When LiClO4 (space group P-1, #2) is calculated with r2SCAN+rVV10, the volume of the unit cell is 143.5 Å³ and the number of formula units Z is 2.